First-principles data

ZnFeO₂ (P6̄m2, #187) / r²SCAN (remark: not the ground state) / total spin moment: 4.05 μB/formula unit
La2MoMnSi2C (Cm) / r²SCAN / net moment per formula unit: 0.00 μB
chalcopyrite MgSiP₂ (I4̄2d, #122) / HSE06 / M_tot per f.u.: 0.00 μB
InMnPd₂ (Pmma, #51) / r²SCAN / magnetic moment: 0.00 μB/formula unit
scheelite-type TcAgO₄ / r2SCAN+rVV10 / magnetic moment: 0.00 μB per formula unit
VHfSe₃Te (P3m1, #156) / rVV10+SOC (remark: another spin order may be lower) / net moment per formula unit: 1.14 μB
K2Sr2Mg5Ti2Sb6TeO30 (P3) / r2SCAN+rVV10 / total magnetic moment: 0.00 μB per formula unit
Mn₂Sr₃As₂F₄ (R3̄m, #166) / r²SCAN / net magnetic moment: 0.00 μB per formula unit